Crystal & Symmetry & System & Functional & Remark & Result \\
\hline
trigonal CdMg4Se5 & P3m1 & - & r2SCAN+rVV10 & - & κph,a (300 K, r2SCAN BTE) 10.02 W/(m·K); phonon thermal conductivity along b at 300 K from r²SCAN Boltzmann transport calculations 10.02 W/(m·K); phonon thermal conductivity along the c axis at 300 K from r2SCAN Boltzmann transport calculations 3.68 W/(m·K); Λ50 at 300 K (phonon BTE, r2SCAN) 51.4 nm; isotropic average of the lattice thermal conductivity tensor at 300 K without isotopic disorder (phonon Boltzmann equation, r2SCAN meta-GGA) 8.42 W/(m·K); τ_4ph⁻¹/τ_tot⁻¹ for heat-carrying modes (r2SCAN-BTE, T = 300 K) 17.6 % \\
a-Ge22S63Te15 & - & - & r2SCAN+rVV10 & a learned potential made the glass & mass density 3.108 g cm⁻³; elastic modulus 13.514 GPa; mean number of nearest neighbours 2.467; bond length averaged over all bonds 2.282 angstrom; energy of formation ΔEf -0.153 eV/atom \\
trigonal GeSiO4 & P3121 & Si 2p core level, reference: silicon, in space group 227 & r²SCAN & - & core-level binding energy referenced to the VBM 99.48 eV; chemical shift of the core level 0.69 eV; ΔBE (initial-state contribution) -1.76 eV; core-level shift due to final-state effects 2.45 eV \\
interface of GaAs with In0.4375Al0.5625As0.875P0.125 grown on GaAs(001) & - & - & HSE06 + spin-orbit coupling & - & CBO (In0.4375Al0.5625As0.875P0.125 relative to GaAs) 0.240 eV; VBO (GaAs relative to In0.4375Al0.5625As0.875P0.125) 0.223 eV; calculated bandgap of GaAs 1.30 eV; calculated bandgap of In0.4375Al0.5625As0.875P0.125 1.77 eV \\